First-principles data

Formula & Space group & System & Functional & Remark & Result \\
\hline
BN & P-6m2 & neutral Li interstitial, 48-atom cell & rev-vdW-DF2 & doubtful: the moment doesn't fit the electron count, so bands are partly filled on this k-mesh & net spin magnetic moment per cell 0.854 Bohr magnetons; max. atomic spin moment m$_{s}$ 0.152 Bohr magnetons \\
Al$_{4}$As$_{3}$GaSb$_{2}$ & Cm, No. 8 & Si$_\text{Sb}$ defect (site 1 of 2), 1 in 6 & DFT (PBEsol) & doubtful & net spin magnetic moment per cell 0.075 Bohr magnetons; max. atomic spin moment m$_{s}$ 0.006 Bohr magnetons \\
KAgO & I4/mmm & Co substituting for Ag, 1 in 12 & DFT (PBEsol) & - & net spin magnetic moment per cell 2 Bohr magnetons; max. atomic spin moment m$_{s}$ 1.604 Bohr magnetons \\
AuLiO$_{2}$ & C2/c, No. 15 & Co$_\text{Au}$ defect, 25% Co & DFT (PBEsol) & - & net spin magnetic moment per cell 2 Bohr magnetons; max. atomic spin moment m$_{s}$ 1.493 Bohr magnetons \\
kyanite (Al$_{2}$O$_{5}$Si) & - & neutral V$_\text{Si}$ defect (site 2 of 2), 32-atom cell & DFT (PBE) & - & net spin magnetic moment per cell 4 Bohr magnetons; max. atomic spin moment m$_{s}$ 0.726 Bohr magnetons \\
Al$_{5}$As$_{4}$P & Cm, No. 8 & Ge$_\text{Al}$ defect (site 1 of 5), 1 in 15 & DFT (PBE) & doubtful & net spin magnetic moment per cell 0.197 Bohr magnetons; max. atomic spin moment m$_{s}$ 0.028 Bohr magnetons \\
lithium iodate & P6$_{3}$, No. 173 & neutral Li$_\text{I}$ defect, 30-atom cell & DFT (PBE) & - & net spin magnetic moment per cell 2 Bohr magnetons; max. atomic spin moment m$_{s}$ 0.187 Bohr magnetons \\
MgZnO2 & Pmn21 & N substituting for O (next to 1 Mg and 3 Zn), under +1% of biaxial strain in the (001) plane ({100} on the underlying tetragonal axes), 6.25% N & DFT (PBEsol) & - & net spin magnetic moment per cell 0.999 Bohr magnetons; max. atomic spin moment m$_{s}$ 0.412 Bohr magnetons \\
tetragonal cesium hydrogen difluoride & - & neutral Cu$_\text{i}$ defect, 32-atom cell & DFT (PBEsol) & - & net spin magnetic moment per cell 1 Bohr magnetons; max. atomic spin moment m$_{s}$ 0.482 Bohr magnetons \\
ilmenite nickel(II) titanate & R$\bar{3}$, No. 148 & Fe$_\text{Ni}$ defect, 12.5% Fe & r2SCAN+rVV10 & not the ground state & net spin magnetic moment per cell 18 Bohr magnetons; max. atomic spin moment m$_{s}$ 3.480 Bohr magnetons \\
L12 Fe$_{3}$Ni & Pm$\bar{3}$m, No. 221 & neutral B$_\text{i}$ defect, 32-atom cell & DFT (PBEsol) & doubtful & net spin magnetic moment per cell 46.03 Bohr magnetons \\
yttrium orthoaluminate & R3, No. 146 & neutral Li$_\text{i}$ defect, 40-atom cell & DFT (PBEsol) & - & net spin magnetic moment per cell 1 Bohr magnetons; max. atomic spin moment m$_{s}$ 0.151 Bohr magnetons \\
tungsten(VI) oxide & P4/mmm, No. 123 & neutral W$_\text{i}$ defect, under -1% of biaxial strain in the (001) plane, 32-atom cell & DFT (PBEsol) & doubtful: the moment doesn't fit the electron count, so bands are partly filled on this k-mesh & net spin magnetic moment per cell 2.897 Bohr magnetons; max. atomic spin moment m$_{s}$ 1.915 Bohr magnetons \\
4H-zinc sulphide & P6$_{3}$mc, No. 186 & Cl$_\text{S}$ defect (site 2 of 2), under +2.4% of biaxial strain in the (0001) plane, 25% Cl & hybrid DFT (HSE06) & doubtful & net spin magnetic moment per cell 0.125 Bohr magnetons; max. atomic spin moment m$_{s}$ 0.048 Bohr magnetons \\
ZrNbCN & P4/mmm & V substituting for Zr, 25% V & DFT (r2SCAN) & doubtful & net spin magnetic moment per cell 1.129 Bohr magnetons; max. atomic spin moment m$_{s}$ 1.264 Bohr magnetons \\
KLiSe & P4/nmm, No. 129 & Cd$_\text{Li}$ defect, 1 in 16 & DFT (PBEsol) & doubtful: the moment doesn't fit the electron count, so bands are partly filled on this k-mesh & net spin magnetic moment per cell 0.750 Bohr magnetons; max. atomic spin moment m$_{s}$ 0.123 Bohr magnetons \\
silicon-I & - & neutral V$_\text{Si}$ defect, 54-atom cell & DFT (LDA) & doubtful & net spin magnetic moment per cell 0.223 Bohr magnetons; max. atomic spin moment m$_{s}$ 0.030 Bohr magnetons \\
O$_{9}$Pb$_{3}$Ti$_{2}$Zr & Pmm2, No. 25 & Cu$_\text{Pb}$ defect (site 2 of 2), 1 in 6 & DFT (PBEsol) & - & net spin magnetic moment per cell 1 Bohr magnetons; max. atomic spin moment m$_{s}$ 0.558 Bohr magnetons \\
LaYTa2O8 & C2 & neutral Cu interstitial, 24-atom cell & RPBE & - & net spin magnetic moment per cell 1 Bohr magnetons; max. atomic spin moment m$_{s}$ 0.170 Bohr magnetons \\
Al$_{2}$GaN$_{3}$ & Cmc2$_{1}$, No. 36 & neutral Ga$_\text{N}$ defect (next to 1 Al and 3 Ga), 24-atom cell & PBEsol+D3 & doubtful: the moment doesn't fit the electron count, so bands are partly filled on this k-mesh & net spin magnetic moment per cell 0.921 Bohr magnetons; max. atomic spin moment m$_{s}$ 0.281 Bohr magnetons \\
Br$_{5}$Cl$_{3}$Ta$_{2}$ & Cm, No. 8 & neutral V$_\text{Br}$ defect (site 2 of 3), 30-atom cell & PBE+D3(BJ) & - & net spin magnetic moment per cell 1 Bohr magnetons; max. atomic spin moment m$_{s}$ 0.206 Bohr magnetons \\
vacancy-ordered double perovskite rubidium hexachlorostannate & - & Al$_\text{Sn}$ defect, 1 in 4 & PBE+D3(BJ) & - & net spin magnetic moment per cell 0.911 Bohr magnetons; max. atomic spin moment m$_{s}$ 0.099 Bohr magnetons \\
MoSTe & P-3m1 & N substituting for S, under -0.8% of biaxial strain in the (0001) plane (on the ordered crystal's own axes), 1 in 8 & PBE+D3(BJ) & doubtful & net spin magnetic moment per cell 0.108 Bohr magnetons; max. atomic spin moment m$_{s}$ 0.021 Bohr magnetons \\
GeSb$_{2}$SeTe$_{3}$ & - & Cl$_\text{Te}$ defect (next to 3 Sb) in a sheet, 1 in 12 & DFT (PBEsol) & doubtful & net spin magnetic moment per cell 0.306 Bohr magnetons; max. atomic spin moment m$_{s}$ 0.013 Bohr magnetons \\